| crystal | symmetry | system | functional | atomization energy per atom [eV per atom] |
|---|---|---|---|---|
| CsCuS6 | P-1 | - | r²SCAN+rVV10 | 3.34 |
| cubic Mg2Ge | - | with r2SCAN cell and atomic positions | AFQMC | 2.74 |
| marcasite-type RuP2 | Pnnm | - | r2SCAN | 5.05 |
| Mn2Al3Si3O11(OH)3 | P21/m | - | r²SCAN+rVV10 | 5.84 |
| Heusler Pd2ZrAl | Fm-3m | - | r²SCAN+rVV10 | 5.48 |
| CsCl-type ScCu | - | - | r²SCAN+rVV10 | 4.44 |